Calculated properties

Within r2SCAN+rVV10, Ca3SnBi4 intermetallic [Pmn2_1] is found to have an atomic volume of 30.3 Å^3/atom.

LuTiNO2 [Imma] was studied in vdW-DF-C09, where its computed minimum direct band gap equals 0.294 eV.

Within r²SCAN, the (001) surface of Mn4As3 [C2/m] (ending in half a plane of Mn over Mn and As and, on the other side, ending in half a plane of Mn over As, Mn, As, Mn and MnAs) is found to have an average surface energy of 0.84 J/m^2 and an azimuthally averaged mean surface stress (tensile > 0) of 0.3 N/m.

Ca2Sn intermetallic [Fm-3m] (on the lattice of Ca2Ge) was studied in r²SCAN, where its lowest ω_opt(Γ) (< 0 if imaginary) equals 185.7 cm⁻¹.

amorphous Ge6Sb37Te57 was studied in r2SCAN with HSE06's shift (remark: a learned potential made the glass; this method failed a lab check: Tauc gap, between like materials), where its computed Tauc bandgap Eg equals 0.638 eV.

Sr2BN2I [P21/m] (at 300 K) was studied in r²SCAN, where its median group velocity of heat-carrying phonons along the direction of lowest thermal conductivity equals 1.1 km/s and its median lifetime of the phonons responsible for heat conduction along the hardest heat-flow direction equals 12 ps.

Within r2SCANh, Bi2BeO4 [Fddd] is found to have a ΔEf of -1.60 eV per atom.

monolayer WSeS stacked on monolayer MoSeTe was studied in r2SCAN+rVV10, where its areal binding energy equals 17.7 meV/Å^2, its interlayer distance equals 3.66 Å and its interface dipole equals 0.106 eV.

Within r2SCAN+U+rVV10, BiNi3O6 [Pc] is found to have a volumetric mass density of 7.74 g cm⁻³, a signed distance to the hull of all other phases (positive above) of 100 meV/atom and a N(EF) of 0.21 per eV per atom.

Within r2SCAN+D3(BJ), In3GaTeSe2S [Cm] (Cm order with 50% unlike pairs) is found to have an average electron effective mass of 0.15 m0.

Within r2SCAN shifted to the HSE06 gap, the lanthanum platinum oxide LaPtO3 [C2/m] is found to have a n (λ = 589 nm, E nearly ⊥ bc) of 2.51, a refractive index at 589 nm for light polarized along b of 2.58 and a refractive index (589 nm, 3° from c) of 2.62.

TbHI2 [R3m] was studied in r2SCAN+rVV10, where its atomic volume equals 26.6 Å^3/atom.